rhombohedral Bi2SeS2 (R-3m)
functional: HSE06+D3
conventional cell volume (hexagonal axes, 15 atoms): 420.5 Å³
volume per atom: 28.03 Å³

rhombohedral CaPbSSe (R3m)
functional: PBEsol
conventional cell volume (hexagonal axes, Z = 3): 307.8 Å³

orthorhombic YPdIn intermetallic (Pnma)
functional: r2SCAN
conventional cell volume: 262.7 Å³
number of formula units Z: 4

trigonal Cd4S2SeTe (P3m1)
functional: r2SCAN
conventional cell volume: 457.7 Å³
number of formula units Z: 2

triclinic C20H10N4S2 (P-1)
functional: r2SCAN+D3(BJ)
conventional cell volume (36 atoms): 396.8 Å³

triclinic Ag4Zn2Si2Se7S (P1)
functional: r2SCAN
conventional cell volume (16 atoms): 380.0 Å³

Na3NbSe4 (Pmn21)
functional: r2SCAN+rVV10
conventional cell volume: 471.0 Å³
number of atoms in the cell: 16
volume per atom: 29.44 Å³

tetragonal ThV2Si2N (P4/mmm)
functional: r2SCAN
conventional cell volume: 89.22 Å³
number of atoms in the cell: 6

tetragonal cesium vanadium oxide Cs2V3O8 (P4bm)
functional: r2SCAN+U
conventional cell volume (Z = 2): 484.4 Å³

monoclinic La5Ga2 intermetallic (C2/c)
functional: r2SCAN
conventional cell volume: 870.9 Å³
number of formula units Z: 4
volume per atom: 31.10 Å³

triclinic Mg2Be6Te3Se5 (P1)
functional: r2SCAN+rVV10
conventional cell volume: 338.1 Å³
number of formula units Z: 1

rhombohedral Ba2CeAs2H2 (R-3m)
functional: r2SCAN+rVV10
conventional cell volume (hexagonal axes, 21 atoms): 552.5 Å³

orthorhombic CrAu2 intermetallic (Fmmm)
functional: LDA
conventional cell volume: 184.5 Å³
number of atoms in the cell: 12

hexagonal Ta4Ti3 intermetallic (P6/mmm)
functional: r2SCAN+SOC
conventional cell volume (7 atoms): 123.3 Å³

TaNbSe8 (P422)
functional: SevenNet-l3i5 (machine-learned potential)
conventional cell volume: 234.5 Å³
number of formula units Z: 1

cubic Au4AsF (P-43m)
functional: PBEsol
conventional cell volume (6 atoms): 140.9 Å³